{"compound": "KCoAsO₄", "space_group": "R3̄", "method": "DFT (r2SCAN)", "volume of the unit cell (hexagonal axes, 42 atoms) [Å³]": 627.1, "volume per atom [Å³]": 14.93}
{"compound": "YInSSe", "space_group": "R3m", "method": "DFT (r2SCAN)", "volume of the unit cell (hexagonal axes, Z = 3) [Å³]": 333.6, "volume per atom [Å³]": 27.80}
{"compound": "MoSb", "space_group": "P6̄m2", "method": "DFT (r2SCAN)", "volume of the unit cell [Å³]": 39.52, "number of formula units Z": 1}
{"compound": "NaLaAuAs", "space_group": "F4̄3m", "method": "DFT (PBEsol)", "volume of the unit cell (Z = 4) [Å³]": 371.7}
{"compound": "D019 WCo₃", "space_group": "P6₃/mmc", "method": "hybrid DFT (HSE06)", "remark": "doubtful", "volume of the unit cell [Å³]": 92.38, "number of formula units Z": 2}
{"compound": "GeC₅", "space_group": "P3m1", "method": "DFT (PBEsol)", "volume of the unit cell [Å³]": 45.90, "number of atoms in the cell": 6}
{"compound": "ZnAl", "space_group": "R3̄m", "method": "hybrid DFT (HSE06)", "volume of the unit cell (hexagonal axes) [Å³]": 190.0, "number of atoms in the cell": 12}
{"compound": "HgHfNSb", "space_group": "P3m1", "method": "MACE-MPA-0 (machine-learned potential)", "remark": "doubtful: it relaxed to a cell whose proportions differ from the given one's by over 8%", "volume of the unit cell (4 atoms) [Å³]": 113.3}
{"compound": "TaPtAl", "space_group": "I4mm", "method": "DFT (PBEsol)", "volume of the unit cell [Å³]": 92.02, "number of formula units Z": 2}
{"compound": "CuInSn", "space_group": "P3m1", "method": "SevenNet-l3i5 (machine-learned potential)", "volume of the unit cell [Å³]": 67.22, "number of formula units Z": 1}
{"compound": "geikielite (magnesium titanate)", "method": "CHGNet 0.3.0 (machine-learned potential)", "volume of the unit cell (hexagonal axes, Z = 6) [Å³]": 316.4, "volume per atom [Å³]": 10.55}
{"compound": "ZrSi₅N₈", "space_group": "F4̄3m", "method": "WC", "volume of the unit cell [Å³]": 516.8, "number of formula units Z": 4, "volume per atom [Å³]": 9.229}
{"compound": "CaVCrO4", "space_group": "Imma", "method": "PET-OMat-S (machine-learned potential)", "volume of the unit cell (Z = 4) [Å³]": 349.3}
{"compound": "GaSb₃SeTe₅", "space_group": "Pm", "method": "rVV10", "volume of the unit cell [Å³]": 321.3, "number of formula units Z": 1}
{"compound": "U₂SbN₂", "space_group": "I4/mmm", "method": "SevenNet-l3i5 (machine-learned potential)", "volume of the unit cell (Z = 2) [Å³]": 185.3}
{"compound": "NiPtTe₂", "space_group": "R3m", "method": "r2SCAN+rVV10", "volume of the unit cell (hexagonal axes, 12 atoms) [Å³]": 256.2}